{"compound": "CoNi2Ga3", "space_group": "P4/mmm, No. 123", "method": "SevenNet-0 (machine-learned potential)", "remark": "without LO-TO splitting", "highest optical phonon frequency at Γ [cm⁻¹]": 220}
{"compound": "Ba3CrN3", "space_group": "P63/m, No. 176", "method": "r²SCAN", "average on-site IFC (Ba) [N/m]": 76, "average on-site IFC (Cr) [N/m]": 598, "average on-site IFC (N) [N/m]": 195}
{"compound": "TiMnCoPt", "space_group": "F-43m, No. 216", "method": "r²SCAN", "D(EF) with spin-orbit interaction [per eV per atom]": 0.42, "atomisation energy per atom including spin-orbit effects [eV/atom]": 5.03}
{"compound": "La8ZnGa2", "space_group": "C2/m, No. 12", "method": "r²SCAN", "unscreened free-electron (Drude) plasma energy [eV]": 2.17, "lowest principal unscreened plasma frequency [eV]": 1.92, "lowest plasmon excitation energy [eV]": 11.41, "plasmonic quality factor −ε1/ε2 at 633 nm": 0.41, "αs (opaque sample) [%]": 33, "T_lum (film thickness 10 nm) [%]": 19}